At the r2SCAN+rVV10 level, monoclinic CsK$_{2}$AcCl$_{6}$ (space group P2$_{1}$/c) shows a volume of the unit cell of 720.4 Å³ and a number of atoms in the cell of 20.
At the MACE-MPA-0 (machine-learned potential) level, trigonal AlB$_{2}$P$_{2}$As (space group P3m1) (remark: doubtful: it relaxed to a cell whose proportions differ from the given one's by over 8%) shows a unit cell volume of 87.33 Å³ and a number of formula units Z of 1.
According to r2SCAN+rVV10, hexagonal Ni$_{2}$Se$_{3}$ (space group P6$_{3}$/mmc) has a unit-cell volume of 168.5 Å³ and a number of formula units Z of 2.
According to PET-OMat-S (machine-learned potential), monoclinic In$_{2}$AlGaP$_{3}$As (space group Cm) has a unit cell volume of 386.0 Å³ and a number of atoms in the cell of 16.
According to AM05, monoclinic BaSrTi$_{2}$O$_{6}$ (space group Cm) has a conventional cell volume of 247.4 Å³ and a number of atoms in the cell of 20.
At the GGA-PBEsol level, Sr2MgRhO6 (space group R-3) shows a unit cell volume (hexagonal axes, 30 atoms) of 358.6 Å³.
At the MACE-MPA-0 (machine-learned potential) level, orthorhombic In$_{3}$GaNAs$_{3}$ (space group Pmm2) shows a conventional cell volume (8 atoms) of 192.9 Å³.
According to r²SCAN, ScSbS3 (space group Pnma) has a volume of the unit cell (20 atoms) of 473.6 Å³.
At the r2SCAN+U+rVV10 level, Mn2(TeO3)Br2 (space group P21/m) shows a volume of the unit cell of 299.4 Å³ and a number of atoms in the cell of 16.
At the SevenNet-0 (machine-learned potential) level, monoclinic Ag$_{3}$AuIn$_{5}$Sn$_{3}$ (space group Cm) shows a conventional cell volume (24 atoms) of 616.2 Å³.
At the HSE level, rhombohedral Y$_{4}$C$_{2}$F (space group R-3m) shows a cell volume (hexagonal axes, Z = 3) of 400.7 Å³.
At the vdW-DF-C09 level, MgAg2SiS4 (space group I-42m) shows a unit-cell volume of 345.6 Å³ and a number of atoms in the cell of 16.
At the PET-OMat-S (machine-learned potential) level, L21 Co$_{2}$FeAl shows a unit cell volume of 184.4 Å³, a number of formula units Z of 4 and a volume per atom of 11.53 Å³.
At the r²SCAN level, cubic Mg$_{2}$Si (space group Fm-3m) shows a unit cell volume (Z = 4) of 253.4 Å³.
According to r²SCAN, monoclinic PaCN (space group C2/m) has a conventional cell volume of 165.4 Å³ and a number of atoms in the cell of 12.
At the HSE level, hexagonal Mg$_{2}$Mn$_{2}$Al$_{4}$Mo$_{3}$O$_{16}$ (space group P6$_{3}$mc) shows a unit-cell volume (Z = 2) of 560.0 Å³.
According to r²SCAN, Ti3IrPd2 (space group P4/mmm) has a unit-cell volume (6 atoms) of 91.86 Å³.
According to GGA-PBEsol, hexagonal LaLuNi$_{4}$Ga$_{2}$ (space group P-6m2) has a conventional cell volume of 130.7 Å³ and a number of atoms in the cell of 8.
According to r²SCAN, cubic BaSrZnSeO$_{6}$ (space group F-43m) has a unit cell volume of 486.0 Å³ and a number of atoms in the cell of 40.
At the r²SCAN level, rhombohedral Ba$_{7}$CaYFe (space group R-3m) shows a conventional cell volume (hexagonal axes) of 3259 Å³ and a number of atoms in the cell of 60.
At the GGA-PBEsol level, rhombohedral LaYAsSb (space group R3m) shows a unit-cell volume (hexagonal axes, 12 atoms) of 341.3 Å³ and a volume per atom of 28.44 Å³.
At the HSE level, jimboite (Mn$_{3}$(BO$_{3}$)$_{2}$) shows a unit cell volume (Z = 2) of 229.7 Å³.
According to GFN1-xTB (tight binding), trigonal TiPtSe$_{4}$ (space group P-3m1) has a cell volume (Z = 2) of 227.0 Å³ and a volume per atom of 18.92 Å³.
According to GGA-PBEsol, PdPtGe (space group P63mc) has a volume of the conventional unit cell of 93.97 Å³, a number of atoms in the cell of 6 and a volume per atom of 15.66 Å³.
According to HSE, NaCl-type YbP has a volume of the conventional unit cell of 178.3 Å³ and a number of atoms in the cell of 8.
At the PET-OMAD-S (machine-learned potential) level, Mg2AuInS4 (space group Pmm2) shows a unit cell volume of 185.7 Å³ and a number of formula units Z of 1.
At the r²SCAN level, tetragonal La$_{3}$Au$_{2}$ (space group I4/mmm) shows a unit cell volume (Z = 2) of 294.5 Å³.
According to Stillinger-Weber (force field), triclinic Zn$_{6}$STe$_{5}$ (space group P1) has a volume of the conventional unit cell (Z = 1) of 321.6 Å³.
At the LDA level, tetragonal TiV$_{4}$W$_{3}$ (space group P-4m2) shows a unit cell volume of 111.6 Å³ and a number of atoms in the cell of 8.
According to GGA-PBEsol, InAl2Ga2Sb5 (space group P1) has a cell volume of 599.7 Å³ and a number of atoms in the cell of 20.
At the r²SCAN level, rhombohedral MgZnTiSnO$_{6}$ (space group R3) shows a volume of the conventional unit cell (hexagonal axes) of 325.8 Å³ and a number of formula units Z of 3.
At the r²SCAN level, hexagonal HfRhGa (space group P-62m) shows a unit cell volume (Z = 3) of 148.6 Å³.